First-principles data

PBEsol gives TaZrCGe [P-6m2] a lowest zone-center optical phonon frequency (negative if imaginary) of 78.50 cm^-1, a phonon-limited basal-plane resistivity at room temperature of 33.65 uOhm cm, a phonon-limited electrical resistivity ρc at room temperature of 74.36 uOhm cm, a λe-ph of 0.782 and an electron MFP at room temperature of 3.645 nm.
r²SCAN predicts that orthorhombic Al3 As3 Bi2 In2 [Imm2, no. 44] has a lowest zone-center optical phonon frequency (negative if imaginary) of 24.88 cm^-1, a directionally averaged lattice thermal conductivity κL at room temperature of 6.110 W/(m·K) and an isotropic average of the lattice thermal conductivity tensor at room temperature in the absence of isotopic disorder of 6.112 W/(m·K).
r²SCAN gives Zn4SSe3 [I-42m] (-1% uniaxial strain along [001]) a lowest zone-center optical phonon frequency (negative if imaginary) of 75.71 cm^-1, an orientationally averaged electronic relative permittivity εr,∞ of 6.158, an orientationally averaged refractive index in the long-wavelength limit of 2.481 and a signed birefringence (nε − nω) of -0.010.
PET-OMat-S (machine-learned potential) gives TiWCN [I41md] a lowest zone-center optical phonon frequency (negative if imaginary) of 72.41 cm^-1.